Calculated properties

formula, space group, theory, remark, result
Ba2 Bi1 O6 Sc1, "P4/mmm, No. 123", SevenNet-l3i5 (machine-learned potential), -, unit-cell volume 155.4 Å³; number of atoms in the cell 10
Co3 Ta1 W1, "Cc, No. 9", EAM (force field), doubtful: it relaxed to a cell whose proportions differ from the given one's by over 8%, unit-cell volume 263.8 Å³; number of formula units Z 4; volume per atom 13.19 Å³
KNbO2, P-62m, DFT (r2SCAN), -, cell volume V (24 atoms) 315.1 Å³
RhVOF4, P-1, r2SCAN+U, -, cell volume (70 atoms) 854.7 Å³
As2 Cd1 Sn1, "Ama2, No. 40", DFT (PBEsol), -, volume of the unit cell 900.6 Å³; number of atoms in the cell 32; volume per atom 28.14 Å³
Ba2 La1 O6 Ru1, "P1̄, No. 2", MACE-MPA-0+D3(BJ) (machine-learned potential), not the ground state, unit cell volume 158.3 Å³; number of formula units Z 1
Co2 Fe3 Mn1 Pd2, "P4mm, No. 99", DFT (PBE), -, unit cell volume 103.4 Å³; number of atoms in the cell 8; volume per atom 12.92 Å³
Cl1 F1 H1 Rb1, "Cm, No. 8", DFT (r2SCAN), -, volume of the unit cell 187.7 Å³; number of formula units Z 2
Cr1 Cu1 Pd14, "P4/mmm, No. 123", DFT (r2SCAN), -, unit cell volume (16 atoms) 234.9 Å³; volume per atom 14.68 Å³
Al1 B1 N2, "R3m, No. 160", PET-MAD-S 1.6 (machine-learned potential), -, "unit cell volume (hexagonal axes, Z = 3) 97.98 Å³"
As4 Cd2 Sr3, "C2/m, No. 12", DFT (r2SCAN), -, unit-cell volume 483.8 Å³; number of formula units Z 2
B1 Li1 O4 Zn2, "Pmn2₁, No. 31", DFT (r2SCAN), -, unit cell volume 151.8 Å³; number of formula units Z 2
Al2 Si3 Zr5, "R3̄m, No. 166", DFT (PBEsol), -, "unit cell volume (hexagonal axes, 30 atoms) 608.2 Å³"
Ge3 N4 W1, "P3̄m1, No. 164", DFT (r2SCAN), -, unit-cell volume (Z = 10) 1014 Å³
ordered In₀.₆Ga₀.₄N, "C2/m, No. 12", DFT (PBEsol), -, volume of the conventional unit cell 227.6 Å³; number of atoms in the cell 20; volume per atom 11.38 Å³
AuIrTe2, R-3m, r2SCAN+rVV10, -, "conventional cell volume (hexagonal axes, Z = 3) 321.4 Å³"